Computed values

With r2SCAN+rVV10, we obtain for C11H11CdN3O8 in P-1 a mean Bader basin volume (Cd) of 15.0 Å³, a mean Bader basin volume (C) of 9.3 Å³, a mean Bader basin volume (O) of 16.2 Å³, a mean Bader basin volume (N) of 11.4 Å³ and a mean Bader basin volume (H) of 4.1 Å³.
Calculations on PtZn2Al in Pmmn with DFT (r2SCAN) yield a colour CIELAB (L*) of 79, a colour CIELAB (a*) of 1, a colour CIELAB (b*) of 0.00 and a colour CIELAB (C*) of 1.
With DFT (r2SCAN), we obtain for K2Ac2IrO7 in R-3c a sizes of spin moments (with spin-orbit coupling, Ir) of 1.09 μB.
Calculations on Co2Sn in Pnma with hybrid DFT (HSE06) yield a computed band gap of 0.00 eV.
Calculations on SrBiO2I in Cmcm with DFT (r2SCAN) yield an energy above hull of 0.0 meV/atom, a cohesive energy of 4.22 eV/atom, a density of 6.49 g/cm³ and a formation energy with spin-orbit coupling of -1.931 eV/atom.
When H4B2O4 (phase not stated) is measured, the formation enthalpy is -1410 kJ/mol (single crystal, 298.15 K, solution reaction calorimetry). With BEEF-vdW, we obtain for tetrahydroxydiborane (H4B2O4) in P21/c a formation energy of -1.32 eV/atom.
Calculations on SrC2O2N2 in R3c with hybrid DFT (HSE06) yield a computed band gap of 5.38 eV.
Calculations on hole carriers in Ge2TeSe in Pmc21 with HSE06 + SOC yield a highest power factor over relaxation time (with a coefficient of at least 100 microvolt per K, 300 K) of 23 ×10¹⁰ W/(m K² s).
With r2SCAN+rVV10, we obtain for Cd2P2Se6 in R-3 a vibrational free energy (50 K) of 31 meV/atom, a vibrational free energy (100 K) of 26 meV/atom, a vibrational free energy (200 K) of 3 meV/atom, a vibrational free energy (298 K) of -31 meV/atom, a vibrational free energy (600 K) of -176 meV/atom and a vibrational free energy (1000 K) of -427 meV/atom.
Calculations on a substitutional oxygen impurity at the bromine site in cuprous aluminum tetrabromide (CuAlBr4) in P-42c (atomic chemical potentials pinned by the products of host decomposition) with r2SCAN+rVV10 with HSE06 band edges yield a formation energy with Fermi level at valence band top (charge +1) of 2.36 eV, a formation energy with Fermi level at valence band top (charge 0) of 2.74 eV and a formation energy with Fermi level at valence band top (charge -1) of 4.37 eV.
With PBEsol+DMFT at 600 K with a fixed double counting, we obtain for Ti15CrAl16 in P4/mmm (double counting: fixed, bands: pbesol, kelvin: 600) a magnetic ions' share of the states at the poorer edge of the gap by DMFT, taken as 0 if there is no gap or a wide band sets it of 0.00 %.
With r2SCAN+rVV10, we obtain for SrO(100) (Fm-3m) with a Ru(10-10) (P63/mmc) overlayer, fit 2 (remark: this method failed a lab check: work of separation) a work of separation of 1.14 J/m².
Calculations on Rb2Mg2AsSb in P4mm with N12 (remark: without LO-TO splitting) yield a highest zone-center phonon frequency of 269 cm-1.
With hybrid DFT (HSE06), we obtain for Al2Zr2O7 in Fd-3m a computed band gap of 1.09 eV.
Calculations on CaCo2Sn2 in I4/mmm with BEEF-vdW yield a density of states within about 0.2 eV of the Fermi level of 0.616 states/eV per atom.
Calculations on Sr3AgAl3Ge2 in P-62m with DFT (r2SCAN) (remark: metallic, and in good metals electrons carry most of the heat) yield a bulk over shear modulus of 1.40, a longitudinal sound speed of 4.74 km/s, a transverse sound speed of 2.86 km/s, a mean sound speed of 3.17 km/s, a Debye temperature of 328 K and a minimum lattice thermal conductivity of 0.70 W/(m K).